Simulation summary

Formula	Symmetry	Method	Remark	Bulk/shear modulus ratio	Longitudinal sound velocity v<sub>L</sub> [km/s]	Transverse elastic wave velocity v<sub>t</sub> [km/s]	Mean sound speed [km/s]	Debye temperature [K]	Minimum phonon thermal conductivity [W m-1 K-1]
NaAgO	I4/mmm	r²SCAN	-	2.49	4.03	2.06	2.31	268	0.69
Sc4Pd7Ga6	Im-3m	r²SCAN	metallic, and in good metals electrons carry most of the heat	2.10	5.13	2.77	3.09	362	0.92
Ag<sub>3</sub>(PO<sub>4</sub>)<sub>2</sub>	P2<sub>1</sub>/c, monoclinic	r²SCAN	-	3.16	4.67	2.20	2.48	313	0.91
BaIn<sub>2</sub>Te<sub>4</sub>	P4/nbm, tetragonal	r²SCAN+rVV10	-	1.71	2.78	1.59	1.77	158	0.30
Ta<sub>2</sub>Ge	Pnma, orthorhombic	r²SCAN	metallic, and in good metals electrons carry most of the heat	1.94	4.98	2.75	3.07	356	0.89
Heusler Ru2TaAl	Fm-3m	r²SCAN	-	1.74	6.27	3.58	3.98	485	1.3
dinickel silicide	Cmcm, orthorhombic	r²SCAN	metallic, and in good metals electrons carry most of the heat	4.36	6.18	2.59	2.93	397	1.3
SrCr(PO4)2	C2/m	r²SCAN+U	-	1.50	6.43	3.82	4.23	544	1.5
ZnGe(PO4)2	C2/m	r²SCAN	-	1.33	6.45	3.95	4.36	589	1.6
FeRh5Zn4	P4/mmm	r²SCAN	metallic, and in good metals electrons carry most of the heat	2.28	5.53	2.91	3.26	409	1.1
Mn2SiB2	Cmmm	r²SCAN	metallic, and in good metals electrons carry most of the heat	1.37	7.71	4.69	5.18	739	2.2
Nb<sub>2</sub>Ge	Pnma, orthorhombic	r²SCAN	metallic, and in good metals electrons carry most of the heat	1.87	6.20	3.46	3.86	446	1.1
MoRhSi	Pnma	r²SCAN	metallic, and in good metals electrons carry most of the heat	2.12	6.71	3.61	4.03	499	1.3
Ni8In2As	P4/mmm	r²SCAN	metallic, and in good metals electrons carry most of the heat	2.73	5.30	2.63	2.95	376	1.1
rhombohedral perovskite cesium germanium iodide	-	r²SCAN+rVV10	-	1.54	2.37	1.40	1.55	133	0.24
Ti3TaNi2	P4/mmm	r²SCAN	metallic, and in good metals electrons carry most of the heat	4.08	5.10	2.19	2.48	300	0.88
copper cadmium germanium selenide	Pc, monoclinic	r²SCAN	-	2.56	4.11	2.08	2.33	244	0.57
Ca<sub>2</sub>Pt<sub>6</sub>SnB	R-3m, rhombohedral	r²SCAN	metallic, and in good metals electrons carry most of the heat	2.60	4.06	2.05	2.29	258	0.65
FeGa<sub>2</sub>Se<sub>2</sub>S<sub>2</sub>	C2, monoclinic	r²SCAN	-	1.74	4.27	2.44	2.71	284	0.63
Lu<sub>2</sub>FeGa<sub>8</sub>	P4/mmm, tetragonal	r²SCAN	metallic, and in good metals electrons carry most of the heat	1.60	4.24	2.47	2.74	316	0.77
Ca<sub>2</sub>NiRhGa	Imm2, orthorhombic	r²SCAN	metallic, and in good metals electrons carry most of the heat	2.22	4.72	2.50	2.80	308	0.74
BaSr2Sb2	P-3m1	r²SCAN+rVV10	-	2.03	3.17	1.73	1.93	165	0.30
CaMn<sub>6</sub>SiO<sub>12</sub>	I4<sub>1</sub>/acd, tetragonal	r²SCAN+U	-	2.88	7.58	3.69	4.15	562	1.7
trirutile-type Al<sub>2</sub>TeO<sub>6</sub>	-	r²SCAN	-	1.55	8.92	5.25	5.82	815	2.4